Simulation summary

crystal & space group & method & remark & result \\
\hline
C$_{3}$Cr$_{2}$Nb$_{2}$ & I4/mmm & PET-OMat-S (machine-learned potential) & - & cell volume V 156.6 Å³; number of atoms in the cell 14 \\
CeTh3S8 & I4/mmm & r²SCAN & - & conventional cell volume (24 atoms) 589.0 Å³; volume per atom 24.54 Å³ \\
FePd & R-3m & r²SCAN & - & volume of the conventional unit cell (hexagonal axes) 82.64 Å³; number of atoms in the cell 6 \\
Fe$_{2}$Ni$_{3}$Pt$_{3}$ & Pmmm & PBEsol & - & unit-cell volume (Z = 1) 100.8 Å³; volume per atom 12.60 Å³ \\
IrMo$_{4}$RuTaW & Pmm2 & r²SCAN & - & volume of the conventional unit cell 124.7 Å³; number of atoms in the cell 8; volume per atom 15.59 Å³ \\
H$_{2}$Pb & Pnma & PBE & doubtful: it relaxed to a cell whose proportions differ from the given one's by over 8% & unit cell volume (12 atoms) 220.2 Å³; volume per atom 18.35 Å³ \\
Ga$_{2}$InScSe$_{6}$ & Imm2 & MACE-MPA-0 (machine-learned potential) & - & unit cell volume 1057 Å³; number of atoms in the cell 40 \\
scheelite SrWO4 & I41/a & HSE06+D3 & - & unit cell volume (Z = 4) 343.0 Å³ \\
MnV$_{4}$W & F$\bar{4}$3m & r²SCAN & - & cell volume 333.6 Å³; number of atoms in the cell 24 \\
Pd$_{3}$TiZn & C2/c & r²SCAN & - & volume of the conventional unit cell 293.0 Å³; number of atoms in the cell 20 \\
BaCuIrZn & R3m & r²SCAN & - & unit cell volume (hexagonal axes, 12 atoms) 273.0 Å³ \\
BaCdCr$_{2}$O$_{8}$ & I$\bar{4}$m2 & r²SCAN & - & unit cell volume (24 atoms) 369.4 Å³; volume per atom 15.39 Å³ \\
fluorite NpO$_{2}$ & - & PBEsol & - & volume of the conventional unit cell (Z = 4) 151.1 Å³ \\
As$_{2}$Na$_{2}$Pd & Cmcm & PBEsol & - & unit cell volume 446.0 Å³; number of formula units Z 4 \\
LaRu$_{2}$Ta & P4/mmm & r²SCAN & - & cell volume V (4 atoms) 74.76 Å³; volume per atom 18.69 Å³ \\
AlB$_{4}$GaMn$_{4}$ & C2/m & PBE & - & conventional cell volume 183.2 Å³; number of formula units Z 2 \\
RbAg2ThCl8 & P-1 & r2SCAN+rVV10 & - & unit cell volume (12 atoms) 343.4 Å³ \\
Cd$_{2}$STe & P3m1 & BEEF-vdW & - & unit-cell volume 127.0 Å³; number of formula units Z 1 \\
Hg$_{3}$Se$_{2}$SnTe$_{2}$ & Cmm2 & BEEF-vdW & - & cell volume (16 atoms) 563.7 Å³ \\
AlCu$_{4}$ & P2$_{1}$3 & r²SCAN & - & cell volume (20 atoms) 243.8 Å³; volume per atom 12.19 Å³ \\
CsF$_{6}$Pt & R$\bar{3}$m & PBEsol & - & conventional cell volume (hexagonal axes, 24 atoms) 443.1 Å³; volume per atom 18.46 Å³ \\
Hf$_{2}$O$_{8}$SiSn & Immm & r2SCAN+rVV10 & - & volume of the conventional unit cell 265.8 Å³; number of atoms in the cell 24 \\
GaHf$_{2}$Po$_{2}$Sb & P$\bar{4}$m2 & r²SCAN & - & unit cell volume (Z = 1) 159.4 Å³ \\
AlSi$_{3}$Y$_{2}$ & Imm2 & PET-OMat-S (machine-learned potential) & - & unit cell volume 236.8 Å³; number of formula units Z 2 \\